Simulation summary

With r2SCAN, without spin-orbit coupling, over all directions, we obtain for orthorhombic calcium hafnium oxide (space group Pnma, No. 62) a CBM effective mass of 0.95 m0.
With HSE06, we obtain for SrSbAsO6 (space group P-31c, No. 163) (remark: doubtful: it includes the strain energy of another functional's geometry) an energy difference ΔE with respect to the P312 ordered configuration of -1.583 meV per atom.